[DFT (r2SCAN)] rutile NiF2 (remark: not the ground state): volume of the conventional unit cell (Z = 2) = 66.36 Å³, volume per atom = 11.06 Å³
[revPBE+D3(BJ)] rock-salt RbBr (space group Fm-3m): volume of the conventional unit cell = 339.5 Å³, number of formula units Z = 4